DFT results

PBEsol+D3 gives rhombohedral Li4AgCl5 (space group R-3m) a volume of the unit cell (hexagonal axes, Z = 3) of 498.6 Å³.
SevenNet-0 (machine-learned potential) gives tetragonal Ga4GeAs2Se (space group I-42m) a unit cell volume of 383.8 Å³, a number of formula units Z of 2 and a volume per atom of 23.99 Å³.
DFT (LDA) gives tetragonal AlLa2Y (space group P4/mmm) a unit-cell volume of 114.2 Å³ and a number of atoms in the cell of 4.
DFT-r2SCAN predicts that orthorhombic BaSc4O6 (space group Cmcm) has a volume of the conventional unit cell of 554.8 Å³ and a number of atoms in the cell of 44.
DFT-r2SCAN gives orthorhombic CoFe2TeSe2 (space group Pmmn) a cell volume V of 282.7 Å³, a number of formula units Z of 2 and a volume per atom of 23.56 Å³.
DFT-r2SCAN predicts that cubic Ru2MnAl (space group Fm-3m) has a unit cell volume (Z = 4) of 210.1 Å³.
DFT (LDA) gives tetragonal Ca2IrInN (space group P4/mmm) a conventional cell volume (Z = 1) of 93.15 Å³.
PET-OMAD-S (machine-learned potential) gives cubic Ti4Rh4Bi3As (space group P-43m) a cell volume V of 227.1 Å³ and a number of formula units Z of 1.